Formula & Symmetry & Functional & Unscreened free-electron (Drude) plasma energy [eV] & Smallest principal Drude plasma energy ħω_p [eV] & Lowest-energy plasmon [eV] & Quasi-static Q$_{LSPR}$ (−ε$_{1}$/ε$_{2}$) at 633 nm & Fraction of incident sunlight absorbed by an opaque specimen [%] & T$_{lum}$ (film thickness 10 nm) [%] \\
\hline
monoclinic Zn$_{4}$Cu$_{3}$Pd$_{2}$ & #12 & r²SCAN & 7.65 & 6.70 & 10.51 & 2.5 & 23 & 47 \\